formula; theory; remark; result
film of YPd₃(111) (Pm3̄m) on ScAl₃(111) (Pm3̄m); r2SCAN+rVV10; -; "W_sep 3.34 J m⁻²; shortest interfacial contact distance 2.71 Å; contact potential difference Φ(YPd₃) − Φ(ScAl₃) -0.211 eV"
CuZn(110)/MgSiN₂(010) stack; r2SCAN+rVV10; this method failed its lab check; "W_sep 1.49 J m⁻²; interfacial work of adhesion (bounded above by 2γ of the metal) 1.49 J m⁻²; θc 94 deg"
film of RbF(100) (Fm3̄m) on K₂MgH₄(001) (I4/mmm); r2SCAN+rVV10; -; "W_sep 0.454 J m⁻²; shortest interfacial contact distance 2.73 Å; interfacial dipole -0.577 eV"
P42/mnm RuO2(100) on P63/mmc Zr2N2S(0001); r2SCAN+rVV10; this method failed a lab check: work of separation; W_sep 1.85 J m⁻²